Formula  Symmetry  Theory  Result
CsNbTe3  C222_1, No. 20  r2SCAN  cell volume V 744.6 Å³; number of formula units Z 4; volume per atom 37.23 Å³
CdHgZn2Se4  P3m1, No. 156  r2SCAN  unit cell volume 206.9 Å³; number of atoms in the cell 8; volume per atom 25.86 Å³
Eu2TeI2  R-3m, No. 166  r²SCAN+rVV10  volume of the unit cell (hexagonal axes) 596.9 Å³; number of formula units Z 3
B4SbN3  P-43m  PET-OMat-S (machine-learned potential)  unit cell volume (Z = 1) 70.18 Å³
KCu2S3  P2_1/c, No. 14  r2SCAN  volume of the unit cell (Z = 4) 549.6 Å³
Ag2PdSn  Pm, No. 6  r2SCAN  volume of the conventional unit cell 142.3 Å³; number of formula units Z 2
uranyl chloride  Imma, No. 74  r²SCAN+U  cell volume V 1428 Å³; number of atoms in the cell 40
ScSn2NbO6  R3m, No. 160  PBEsol  volume of the conventional unit cell (hexagonal axes) 408.6 Å³; number of atoms in the cell 30; volume per atom 13.62 Å³
LiCuCl2  Pmn2_1, No. 31  PBEsol  unit cell volume 154.0 Å³; number of atoms in the cell 8; volume per atom 19.25 Å³
EuGaSi  P-6m2, No. 187  r2SCAN  unit cell volume 66.15 Å³; number of formula units Z 1
SrCaSe2S2  Pnc2, No. 30  mBEEF  cell volume (12 atoms) 300.1 Å³
Ra2HfO4  I4/mmm, No. 139  r2SCAN  volume of the unit cell (Z = 2) 247.2 Å³; volume per atom 17.66 Å³
nickel monophosphide  Pbca, No. 61  r²SCAN+rVV10  conventional cell volume (16 atoms) 198.2 Å³
Th6Bi2Sb  I4/mmm, No. 139  r²SCAN+rVV10  unit cell volume 1122 Å³; number of atoms in the cell 36
Ga2V2S5  R3m  r2SCAN  unit cell volume (hexagonal axes) 527.3 Å³; number of atoms in the cell 27
Sr2Zn3  Cmce, No. 64  PET-MAD-S 1.6 (machine-learned potential)  cell volume V (Z = 4) 518.1 Å³
TaW5  C2/m, No. 12  r2SCAN  cell volume V 194.3 Å³; number of formula units Z 2
phenacite-type germanium nitride  -  PET-OMat-S (machine-learned potential)  volume of the conventional unit cell (Z = 2) 177.9 Å³
beta-zirconium  -  PBEsol  volume of the unit cell (2 atoms) 43.64 Å³; volume per atom 21.82 Å³
Ba3Ni2Ge2H3F  Imm2  r2SCAN  cell volume 444.2 Å³; number of formula units Z 2
KMnFeO4  P2_1/m, No. 11  r²SCAN+U  unit cell volume (14 atoms) 188.6 Å³
Si2GeN4  Imma  PET-MAD-S 1.6 (machine-learned potential)  unit cell volume 245.4 Å³; number of atoms in the cell 28; volume per atom 8.763 Å³
BaSn2  P-3m1, No. 164  HSE06+D3  unit cell volume (3 atoms) 100.7 Å³
RaSnCl3F3  P1, No. 1  r²SCAN+SOC  cell volume V 196.0 Å³; number of formula units Z 1